DFT results

When tetragonal Zr2MnRh (P4/mmm, #123) is calculated with DFT (r2SCAN), the absorption of a small sphere in water (400 to 700 nm) is 18 μm²/μm³ and the absorption of a small sphere in water (700 to 1350 nm) is 5.1 μm²/μm³.
When cubic Co5PdS8 (F-43m, #216) is calculated with DFT (r2SCAN), the absorption of a small sphere in water (400 to 700 nm) is 16 μm²/μm³ and the absorption of a small sphere in water (700 to 1350 nm) is 7.0 μm²/μm³.
When cubic Ti3In (Pm-3m, #221) is calculated with DFT (r2SCAN), the absorption of a small sphere in water (400 to 700 nm) is 16 μm²/μm³ and the absorption of a small sphere in water (700 to 1350 nm) is 3.5 μm²/μm³.
When orthorhombic Ag4TeSe (Amm2, #38) is calculated with DFT (r2SCAN), the absorption of a small sphere in water (400 to 700 nm) is 9.7 μm²/μm³ and the absorption of a small sphere in water (700 to 1350 nm) is 4.1 μm²/μm³.
When tetragonal La2Pt4Zn3Al (P-4m2, #115) is calculated with DFT (r2SCAN), the absorption of a small sphere in water (400 to 700 nm) is 21 μm²/μm³ and the absorption of a small sphere in water (700 to 1350 nm) is 5.0 μm²/μm³.
When tetragonal YInSn2 (I4/mmm, #139) is calculated with DFT (r2SCAN), the absorption of a small sphere in water (400 to 700 nm) is 9.3 μm²/μm³ and the absorption of a small sphere in water (700 to 1350 nm) is 3.0 μm²/μm³.
When tetragonal Sc3SiC (P4/mbm, #127) is calculated with DFT (r2SCAN), the absorption of a small sphere in water (400 to 700 nm) is 12 μm²/μm³ and the absorption of a small sphere in water (700 to 1350 nm) is 4.2 μm²/μm³.
When NbNiRuPt (Pmmm) is calculated with DFT (r2SCAN), the absorption of a small sphere in water (400 to 700 nm) is 7.3 μm²/μm³ and the absorption of a small sphere in water (700 to 1350 nm) is 2.2 μm²/μm³.
When orthorhombic Ca2YRh (Amm2, #38) is calculated with r²SCAN+rVV10, the absorption of a small sphere in water (400 to 700 nm) is 31 μm²/μm³ and the absorption of a small sphere in water (700 to 1350 nm) is 6.7 μm²/μm³.
When hexagonal Ca3Mg2Ag3 (P63/mcm, #193) is calculated with DFT (r2SCAN), the absorption of a small sphere in water (400 to 700 nm) is 32 μm²/μm³ and the absorption of a small sphere in water (700 to 1350 nm) is 4.3 μm²/μm³.
When LaAu4Zn6 (P-6m2) is calculated with DFT (r2SCAN), the absorption of a small sphere in water (400 to 700 nm) is 21 μm²/μm³ and the absorption of a small sphere in water (700 to 1350 nm) is 3.0 μm²/μm³.
We ran DFT (r2SCAN) on Y6AgGa2 (Immm) and found that its absorption of a small sphere in water (400 to 700 nm) is 24 μm²/μm³ and its absorption of a small sphere in water (700 to 1350 nm) is 5.8 μm²/μm³.
We ran DFT (r2SCAN) on cubic MgZrPt2 (Fm-3m, #225) and found that its absorption of a small sphere in water (400 to 700 nm) is 26 μm²/μm³ and its absorption of a small sphere in water (700 to 1350 nm) is 4.7 μm²/μm³.
We ran DFT (r2SCAN) on monoclinic MgPt2Zn6 (C2/m, #12) and found that its absorption of a small sphere in water (400 to 700 nm) is 16 μm²/μm³ and its absorption of a small sphere in water (700 to 1350 nm) is 3.9 μm²/μm³.
We ran DFT (r2SCAN) on orthorhombic LaScNi2Al4 (Amm2, #38) and found that its absorption of a small sphere in water (400 to 700 nm) is 15 μm²/μm³ and its absorption of a small sphere in water (700 to 1350 nm) is 4.8 μm²/μm³.
We ran DFT (r2SCAN) on Rh2AlSi (Cmcm) and found that its absorption of a small sphere in water (400 to 700 nm) is 16 μm²/μm³ and its absorption of a small sphere in water (700 to 1350 nm) is 9.3 μm²/μm³.